Simulation summary

compound, space group, system, functional, remark, result
GdPuCl6, C2, -, r²SCAN+rVV10, -, magnetic moment at the Gd site 6.94 μ_B; magnetic moment at the Pu site -4.70 μ_B
AgGaTe3, "C2/c, monoclinic", -, r²SCAN+rVV10, -, "valence-band hole effective mass at an angle of 9° to the reciprocal axis a* 0.16 m₀; hole effective mass mh* at 9° from [001] 0.39 m₀; m*h,b 3.6 m₀"
NiCu6Sn, Pmmn, -, DFT-r2SCAN, -, formation enthalpy -0.04 eV/atom
MnVO4, Cmcm, -, r²SCAN+U, -, Neel temperature 57 K; mean-field transition temperature TMF 99 K; TCW 41 K; total magnon bandwidth W_mag 23 meV; maximum magnon velocity v_max 2.8 km/s; minimum spin-wave velocity 1.4 km/s
NaAcW2O8, "I-4, tetragonal", -, DFT-r2SCAN, -, density-of-states mass of conduction electrons 3.5 m₀; effective density of states in the conduction band at room temperature 1.6e+20 cm⁻³; energy separation between the two lowest conduction bands 0.16 eV; mh 3.9 m₀; valence band DOS mass 8.7 m₀; NV (300 K) 6.4e+20 cm⁻³
AgNa4Cl5, "Immm, orthorhombic", -, DFT-HSE06, -, cell volume per atom 22.5 A^3/atom
Li2WSiN4, I-4, -, DFT-r2SCAN, -, W 5d orbital occupancy per atom 3.5; normalized first moment of the occupied W 5d projected density of states about the VBM -3.57 eV; Si 3p orbital occupancy per atom 1.0; normalized first moment of the occupied Si 3p projected density of states about the VBM -4.11 eV; N 2p orbital occupancy per atom 4.3; normalized first moment of the occupied N 2p projected density of states about the VBM -2.31 eV
NbN (10-10) (P-6m2)/AuSn (10-10) (P63/mmc) stack, -, -, r²SCAN+rVV10, -, work of separation per unit area 0.88 J m-2; minimum distance across the interface d_min 2.22 Å; interfacial contact potential 1.18 eV
La2(C4O4)(SO4)2·4H2O, "P21/c, monoclinic", -, r²SCAN+rVV10, -, stiffness coefficient c44 20.5 GPa; stiffness coefficient c55 19.3 GPa; stiffness coefficient c66 14.5 GPa; stiffness coefficient c15 20.5 GPa; stiffness coefficient c25 2.9 GPa; stiffness coefficient c35 17.3 GPa
Sc2C, "P-3m1, trigonal", at a temperature of 600 K, DFT-r2SCAN, -, median group velocity of heat-carrying phonons along the direction of highest thermal conductivity 3.5 km/s; τ_median of heat carriers along the axis of largest κ 5.1 ps
LaAg2AlPb, "I41/amd, tetragonal", -, N12, -, density of states within about 0.4 eV of the Fermi energy 0.485 states/eV per atom
TiRhAl, P63/mmc, -, DFT-r2SCAN, -, NN Rh–Al separation 2.54 Å; Ti–Ti nearest-neighbor distance 2.62 Å
Zr6ZnSn, "Pm-3, cubic", -, DFT-r2SCAN, -, unscreened free-electron (Drude) plasma energy 3.34 eV; lowest-energy plasmon 15.95 eV; LSPR quality factor −ε′/ε″ (λ = 633 nm) 0.41; opaque-surface solar absorptance α_sol 34 %; visible light transmission (VLT) through a 10 nm film 22 %; ⟨ε2^inter⟩ (800–2500 nm) 62
Co2MnS4, P4122, -, DFT-r2SCAN, -, intraband plasma frequency 1.65 eV; Fermi-surface rms average of vF 2.29 ×10⁵ m/s; product of resistivity and mean free path 45.2 ×10⁻¹⁶ Ω m²; smallest intraband plasma frequency 1.63 eV; ħω_p (max) 1.70 eV; ρλ along the most favorable axis 41.4 ×10⁻¹⁶ Ω m²
ZnO, -, V_{Zn}–Si_{Zn}, DFT-HSE06, shallow levels aren't counted, highest stable charge state q_max 2 e; lowest charge at which the defect is stable 0 e
BeAl2SiN4, "I-42m, tetragonal", -, G0W0 with the Bethe-Salpeter equation (from r²SCAN), -, calculated optical energy gap from BSE on top of G0W0 5.26 eV; lowest direct exciton energy (G0W0+BSE) 5.26 eV; calculated Eb of the optical-gap exciton 0.25 eV